## cubic Laves phase HoIr2
DFT (PBEsol) results
formation energy: -0.81 eV atom⁻¹

## Mn2RuZnC (space group P4/mmm)
DFT (PBEsol) results
remark: not the ground state
formation energy: 0.00 eV atom⁻¹

## C32H28CaO14PbS4 (space group C2/m, #12)
r2SCAN+rVV10 results
formation energy: -0.42 eV atom⁻¹

## MnCo3Ga2 (space group Cmmm, #65)
DFT (r2SCAN) results
formation energy: -0.20 eV atom⁻¹

## MgIn5Te8 (space group C2, #5)
r2SCAN+rVV10 results
formation energy: -0.47 eV atom⁻¹

## scheelite zirconium germanate
DFT (r2SCAN) results
formation energy: -2.80 eV atom⁻¹

## Hf2Mn7 (space group C2, #5)
DFT (r2SCAN) results
formation energy: -0.06 eV atom⁻¹

## silver iodate (space group Pca21, #29)
r2SCAN0 results
formation energy: -0.26 eV atom⁻¹
experimental value: formation enthalpy = -40.9 kcal/mol (298 K)

## KCuCl2F (space group I4/mcm, #140)
DFT (r2SCAN) results
formation energy: -1.69 eV atom⁻¹

## La3Re2O10 (space group C2/m, #12)
DFT (r2SCAN) results
formation energy: -2.86 eV atom⁻¹

## KCuCrF6 (space group P21/c, #14)
r2SCAN+U results
formation energy: -2.70 eV atom⁻¹

## CdInCrS4 (space group Imma, #74)
DFT (r2SCAN) results
formation energy: -0.89 eV atom⁻¹

## ScZr4N4 (space group I4/m)
DFT (r2SCAN) results
formation energy: -1.79 eV atom⁻¹

## Rh4Pd2In2C (space group I4/mmm, #139)
DFT (r2SCAN) results
formation energy: -0.26 eV atom⁻¹

## Al2HfZn3 (space group P4/mmm)
hybrid DFT (HSE06) results
remark: doubtful: it includes the strain energy of another functional's geometry
formation energy: -0.03 eV atom⁻¹

## LaNiZn4 (space group P-6m2)
DFT (r2SCAN) results
formation energy: -0.35 eV atom⁻¹

## VPtSe3Te (space group Pm, #6), atomically thin sheet, 1L nanosheet
r2SCAN+D3(BJ) results
formation energy: -0.46 eV atom⁻¹

## Mg14GaSn (space group Amm2)
DFT (r2SCAN) results
formation energy: -0.02 eV atom⁻¹

## Ca3HfZr2N6 (space group C2/m)
DFT (r2SCAN) results
formation energy: -1.79 eV atom⁻¹

## HfTa2C2 (space group Fddd, #70)
DFT (r2SCAN) results
formation energy: -0.74 eV atom⁻¹

## SrCa2Zn9 (space group R-3m)
DFT (PBEsol) results
formation energy: -0.25 eV atom⁻¹

## K2HgGeSe4 (space group I-42m, #121)
PET-OMAD-S (machine-learned potential) results
formation energy: -0.70 eV atom⁻¹

## TlAg2CoF8 (space group P2/m, #10)
r2SCAN+U results
formation energy: -1.78 eV atom⁻¹

## ordered Cs0.5K2.5As (space group P3m1, #156)
rSCAN results
remark: doubtful: it includes the strain energy of another functional's geometry
formation energy: -0.41 eV atom⁻¹

## DyGa3 (space group R-3m, #166)
DFT (r2SCAN) results
formation energy: -0.58 eV atom⁻¹

## Pb2TeS (space group P4/mmm)
rSCAN results
formation energy: -0.50 eV atom⁻¹

## RbKNaH3 (space group P21/m)
DFT (r2SCAN) results
formation energy: -0.26 eV atom⁻¹

## RbNd2CuSeS3 (space group Cmcm, #63)
r2SCAN+rVV10 results
formation energy: -1.86 eV atom⁻¹

## RhTeS2 (space group R-3m)
DFT (r2SCAN) results
formation energy: -0.34 eV atom⁻¹

## Al2B4AsP5 (space group Cm)
DFT (PBEsol) results
remark: doubtful: it relaxed to a cell whose proportions differ from the given one's by over 8%
formation energy: -0.19 eV atom⁻¹

## Ti4IrAu (space group P4/mmm, #123)
r2SCAN-L results
formation energy: -0.52 eV atom⁻¹

## Sn2GeTe3 (space group Immm)
r2SCAN+rVV10 results
formation energy: -0.18 eV atom⁻¹